DFT results

[r2SCAN meta-GGA] monoclinic ordered ZrGe0.125Si0.875 (#5): conventional cell volume = 568.0 Å³, number of atoms in the cell = 32, volume per atom = 17.75 Å³
[rev-vdW-DF2] tetragonal Au2ZnSiTe4 (#121): conventional cell volume = 487.6 Å³, number of atoms in the cell = 16
[DFT-LDA] trigonal K3H2Br (#164): conventional cell volume = 148.3 Å³, number of formula units Z = 1
[BEEF-vdW] tetragonal RuRhPt2 (#123): conventional cell volume (Z = 1) = 59.86 Å³, volume per atom = 14.97 Å³
[DFT (PBEsol)] orthorhombic RuPdGa2 (#65): conventional cell volume (Z = 2) = 110.6 Å³
[r²SCAN+U] rhombohedral K2LiNi3O8 (#166): conventional cell volume (hexagonal axes) = 510.3 Å³, number of formula units Z = 3
[MACE-MPA-0+D3(BJ) (machine-learned potential)] layered perovskite KLaTiO4: conventional cell volume = 199.2 Å³, number of formula units Z = 2
[rMS-RPBEl] Au5In (R32): conventional cell volume (hexagonal axes, 18 atoms) = 319.3 Å³
[r²SCAN+rVV10] ilmenite AgSbO3: conventional cell volume (hexagonal axes, Z = 6) = 408.3 Å³
[r2SCAN meta-GGA] trigonal HfNb2VN4 (#156): conventional cell volume = 83.00 Å³, number of atoms in the cell = 8
[DFT (PBE)] tetragonal MgGa2Se4 (#82): conventional cell volume = 369.6 Å³, number of atoms in the cell = 14, volume per atom = 26.40 Å³
[r2SCAN meta-GGA] tetragonal La2Ir2In (#127): conventional cell volume (10 atoms) = 238.2 Å³
[PBEsol+D3] rhombohedral Cd7Se3Te4 (#160): conventional cell volume (hexagonal axes, Z = 3) = 1266 Å³, volume per atom = 30.14 Å³
[HSE06 hybrid DFT] Cr2SiO4 (Fddd): conventional cell volume = 623.8 Å³, number of atoms in the cell = 56
[DFT (PBEsol)] orthorhombic Pd3Cu4 (#71): conventional cell volume (14 atoms) = 179.3 Å³, volume per atom = 12.81 Å³
[DFT (PBE)] tetragonal LaRuGe (#129): conventional cell volume (6 atoms) = 134.2 Å³
[r2SCAN meta-GGA] Mg3Rh2Al (Fd-3m): conventional cell volume (96 atoms) = 1599 Å³
[r²SCAN+rVV10] Na6ZnS4 (P63mc): conventional cell volume = 463.1 Å³, number of atoms in the cell = 22
[SevenNet-0 (machine-learned potential)] TiRhCoZn (F-43m): conventional cell volume = 214.5 Å³, number of atoms in the cell = 16, volume per atom = 13.40 Å³
[DFT-LDA] In2SbP (P-4m2): conventional cell volume = 114.8 Å³, number of formula units Z = 1
[WC] trigonal AgAlS2 (#156): conventional cell volume (4 atoms) = 71.84 Å³
[r²SCAN+U] trigonal Y2AgNiO5 (#143): conventional cell volume = 965.5 Å³, number of formula units Z = 8
[r²SCAN+rVV10] triclinic WSb2Se5 (#1): conventional cell volume = 1935 Å³, number of formula units Z = 9
[DFT (PBEsol)] IrCuAl4 (P4/mmm): conventional cell volume = 99.89 Å³, number of atoms in the cell = 6